First-principles data

* elpasolite Cs2NaYCl6: LDA cell volume (Z = 4) 1130 Å³
* TiGe7O16 in Fmmm: HSE06 cell volume (Z = 4) 903.4 Å³
* Y3PuGe3 in C2: r²SCAN cell volume (Z = 4) 696.6 Å³, volume per atom 24.88 Å³
* Ca2OS in P-4m2: rev-vdW-DF2 cell volume (4 atoms) 69.71 Å³